First-principles data

At the HSE06 level, NbPt3 in I4/mmm (+2.4% biaxial strain parallel to (001)) shows a Fermi-surface average of vF of 6.616 10⁵ m/s. At the HSE06 level, AgSb2 in P-3m1 (remark: doubtful) shows a Fermi-surface average of vF of 9.092 10⁵ m/s. According to HSE06, GaMo2Ti in P4/mmm (remark: doubtful) has a Fermi-surface average of vF of 5.629 10⁵ m/s. At the r2SCAN level, BaSn2 in P6/mmm (remark: doubtful) shows a Fermi-surface average of vF of 5.514 10⁵ m/s. According to LAK, ScNb2Al in P4/mmm (remark: doubtful) has a Fermi-surface average of vF of 2.848 10⁵ m/s. At the MS-PBEl level, L12 GeNi3 (-1.5% biaxial strain parallel to (111)) shows a Fermi-surface average of vF of 1.608 10⁵ m/s, a strain energy of 6.227 meV per atom and a mean in-plane normal stress in the tension-positive convention of -6.875 GPa. According to r2SCAN, Pt3W in R-3m (remark: doubtful) has a Fermi-surface average of vF of 5.549 10⁵ m/s. At the PBEsol level, Zn3Cd in R-3m (on the lattice of Zn3In) (remark: doubtful) shows a Fermi-surface average of vF of 11.23 10⁵ m/s.